Calculated properties

At the r²SCAN shifted to the HSE06 gap level, Cs3In5Ga4 (I-4m2) shows a computed onset above band gap of 0.20 eV, an onset of direct absorption at 10 per μm of 0.95 eV, a direct absorption at 589 nm of 70 per μm and an efficiency of an ideal solar cell 0.5 μm thick by direct absorption of 12.0 %.